First-principles data

We ran r2SCAN+rVV10 on AgAlTeS [Cc, No. 9] and found that its electric field gradient (EFG) V_zz at silver nuclei is 4.66 ×10²¹ V/m², its electric field gradient asymmetry η at the silver nucleus is 0.42, its electric field gradient (EFG) V_zz at aluminum nuclei is -0.57 ×10²¹ V/m², its electric field gradient asymmetry η at the aluminum nucleus is 0.53, its unsigned quadrupole coupling constant (QCC) of Al is 2.02 MHz and its Al NQR frequency ν_NQR (highest line) is 0.577 MHz.
We ran DFT-r2SCAN on MoTeO6 [R-3, No. 148] and found that its computed direct band gap is 2.49 eV and its computed band gap in the presence of spin-orbit coupling is 1.99 eV.